Task: estimate the r²SCAN + spin-orbit coupling result for monoclinic LaAlTe₂ (lanthanum aluminum telluride) (space group Pm, #6) (remark: The undoped crystal's own electrons and holes change the coefficient by 10 μV/K or more up to 10¹⁸ per cm³ at 600 K and up to 10¹⁹ at 900 K, and the second set's often at heavier doping and lower temperature too. Those values hang on the gap, and on giving electrons and holes the same relaxation time. r2SCAN usually makes a gap too narrow. HSE06 gives these bands a gap of 0.56 eV).
Answer: smallest eigenvalue of the σ/τ tensor at zero doping and 300 K 6.9e-05 ×10¹⁸ per Ω m s, smallest eigenvalue of the σ/τ tensor at zero doping and 600 K 0.017 ×10¹⁸ per Ω m s and smallest eigenvalue of the σ/τ tensor at zero doping and 900 K 0.15 ×10¹⁸ per Ω m s

Task: estimate the r²SCAN + spin-orbit coupling result for orthorhombic ZnPd₂PtO₆ (zinc palladium platinum oxide) (space group Cmmm, #65) (remark: The undoped crystal's own electrons and holes change the coefficient by 10 μV/K or more up to 10²⁰ per cm³ at 300 K, up to 10²¹ at 600 K and up to 10²¹ at 900 K, and the second set's often at heavier doping and lower temperature too. Those values hang on the overlap, and on giving electrons and holes the same relaxation time. r2SCAN can close a real gap).
Answer: σ/τ at zero doping and T = 300 K 4.3 ×10¹⁸ per Ω m s, σ/τ at zero doping and T = 600 K 13 ×10¹⁸ per Ω m s and σ/τ at zero doping and T = 900 K 24 ×10¹⁸ per Ω m s

Q: What does r²SCAN + spin-orbit coupling give for Hf2TiPd4As4 (space group Pm) (remark: The undoped crystal's own electrons and holes change the coefficient by 10 μV/K or more up to 10²⁰ per cm³ at 300 K, up to 10²¹ at 600 K and up to 10²¹ at 900 K, and the second set's often at heavier doping and lower temperature too. Those values hang on the overlap, and on giving electrons and holes the same relaxation time. r2SCAN can close a real gap. HSE06 gives these bands no gap)?
A: The smallest eigenvalue of the σ/τ tensor at zero doping and 300 K is 4.9 ×10¹⁸ per Ω m s, the smallest eigenvalue of the σ/τ tensor at zero doping and 600 K is 6.9 ×10¹⁸ per Ω m s and the smallest eigenvalue of the σ/τ tensor at zero doping and 900 K is 9.3 ×10¹⁸ per Ω m s.

Q: What does r²SCAN + spin-orbit coupling give for WMoS4 (space group Cmm2) (remark: The undoped crystal's own electrons and holes change the coefficient by 10 μV/K or more up to 10¹⁸ per cm³ at 900 K, and the second set's often at heavier doping and lower temperature too. Those values hang on the gap, and on giving electrons and holes the same relaxation time. r2SCAN usually makes a gap too narrow. HSE06 gives these bands a gap of 1.49 eV)?
A: The σ/τ at zero doping and T = 600 K is 0.00022 ×10¹⁸ per Ω m s and the σ/τ at zero doping and T = 900 K is 0.013 ×10¹⁸ per Ω m s.

Q: What does HSE06 + spin-orbit coupling give for rhombohedral Hf-Ni compound HfNi₃ (space group R3̄m, #166)?
A: The σ/τ at zero doping and T = 300 K is 130 ×10¹⁸ per Ω m s, the σ/τ at zero doping and T = 600 K is 130 ×10¹⁸ per Ω m s and the σ/τ at zero doping and T = 900 K is 140 ×10¹⁸ per Ω m s.

Task: estimate the HSE06 + spin-orbit coupling result for orthorhombic TaRhSi (tantalum rhodium silicide) (space group Pnma, #62).
Answer: intrinsic electrical conductivity in the c direction divided by the relaxation time at 300 K 49 ×10¹⁸ per Ω m s, intrinsic electrical conductivity in the c direction divided by the relaxation time at 600 K 48 ×10¹⁸ per Ω m s and intrinsic electrical conductivity in the c direction divided by the relaxation time at 900 K 48 ×10¹⁸ per Ω m s

Q: What does r²SCAN + spin-orbit coupling give for trigonal ZnSr₃Sb₂O₉ (space group P3̄m1, #164)?
A: The σ/τ at zero doping and T = 900 K is 0.0012 ×10¹⁸ per Ω m s.

Task: estimate the HSE06 + spin-orbit coupling result for orthorhombic Cs₂Te₅ (cesium telluride) (space group Cmcm, #63).
Answer: σ/τ at zero doping and T = 600 K 0.0019 ×10¹⁸ per Ω m s and σ/τ at zero doping and T = 900 K 0.053 ×10¹⁸ per Ω m s

Task: estimate the HSE06 + spin-orbit coupling result for monoclinic CuLaTeS (space group P2₁/c, #14).
Answer: conductivity-to-relaxation-time ratio (undoped, most conductive direction, 600 K) 0.0011 ×10¹⁸ per Ω m s, conductivity-to-relaxation-time ratio (undoped, most conductive direction, 900 K) 0.033 ×10¹⁸ per Ω m s, intrinsic conductivity per relaxation time σ/τ at 600 K along the second most conductive axis 0.00064 ×10¹⁸ per Ω m s, intrinsic conductivity per relaxation time σ/τ at 900 K along the second most conductive axis 0.021 ×10¹⁸ per Ω m s, smallest eigenvalue of the σ/τ tensor at zero doping and 600 K 0.00030 ×10¹⁸ per Ω m s and smallest eigenvalue of the σ/τ tensor at zero doping and 900 K 0.0097 ×10¹⁸ per Ω m s

Q: What does r²SCAN + spin-orbit coupling give for cubic K₄SrU₃O₁₂ (potassium strontium uranium oxide) (space group Im3̄m, #229)?
A: The σ/τ at zero doping and T = 900 K is 0.00033 ×10¹⁸ per Ω m s.

Task: estimate the HSE06 + spin-orbit coupling result for cubic La₃Au₃Sb₄ (lanthanum gold antimonide) (space group I4̄3d, #220).
Answer: σ/τ at zero doping and T = 600 K 0.0052 ×10¹⁸ per Ω m s and σ/τ at zero doping and T = 900 K 0.11 ×10¹⁸ per Ω m s

Task: estimate the HSE06 + spin-orbit coupling result for cubic RhSbSe (space group P2₁3, #198).
Answer: σ/τ at zero doping and T = 600 K 0.00032 ×10¹⁸ per Ω m s and σ/τ at zero doping and T = 900 K 0.023 ×10¹⁸ per Ω m s

Task: estimate the r²SCAN + spin-orbit coupling result for orthorhombic Ca-Mg-Sn compound CaMgSn (space group Pnma, #62) (remark: The undoped crystal's own electrons and holes change the coefficient by 10 μV/K or more up to 10²⁰ per cm³ at 300 K, up to 10²⁰ at 600 K and up to 10²⁰ at 900 K, and the second set's often at heavier doping and lower temperature too. Those values, of which some even have their sign reversed, hang on the overlap, and on giving electrons and holes the same relaxation time. r2SCAN can close a real gap. HSE06 gives these bands no gap).
Answer: σ/τ at zero doping and T = 300 K 6.6 ×10¹⁸ per Ω m s, σ/τ at zero doping and T = 600 K 9.7 ×10¹⁸ per Ω m s and σ/τ at zero doping and T = 900 K 14 ×10¹⁸ per Ω m s

Q: What does r²SCAN + spin-orbit coupling give for tetragonal Ag₄HfTe₄ (silver hafnium telluride) (space group I4̄2m, #121)?
A: The undoped electrical conductivity over relaxation time along the a axis at 900 K is 0.00018 ×10¹⁸ per Ω m s and the intrinsic electrical conductivity in the c direction divided by the relaxation time at 900 K is 0.00014 ×10¹⁸ per Ω m s.

Q: What does r²SCAN + spin-orbit coupling give for cubic Rb₂TeI₆ (remark: The undoped crystal's own electrons and holes change the coefficient by 10 μV/K or more up to 10¹⁸ per cm³ at 900 K, and the second set's often at heavier doping and lower temperature too. Those values hang on the gap, and on giving electrons and holes the same relaxation time. r2SCAN usually makes a gap too narrow. HSE06 gives these bands a gap of 1.51 eV)?
A: The σ/τ at zero doping and T = 600 K is 0.00016 ×10¹⁸ per Ω m s and the σ/τ at zero doping and T = 900 K is 0.013 ×10¹⁸ per Ω m s.

Q: What does r²SCAN + spin-orbit coupling give for cubic Cu₃PO₄ (space group P4̄3m, #215) (remark: The undoped crystal's own electrons and holes change the coefficient by 10 μV/K or more up to 10²¹ per cm³ at 300 K, up to 10²¹ at 600 K and up to 10²¹ at 900 K, and the second set's often at heavier doping and lower temperature too. Those values, of which some even have their sign reversed, hang on the overlap, and on giving electrons and holes the same relaxation time. r2SCAN can close a real gap. HSE06 gives these bands a gap of 1.15 eV)?
A: The σ/τ at zero doping and T = 300 K is 23 ×10¹⁸ per Ω m s, the σ/τ at zero doping and T = 600 K is 27 ×10¹⁸ per Ω m s and the σ/τ at zero doping and T = 900 K is 32 ×10¹⁸ per Ω m s.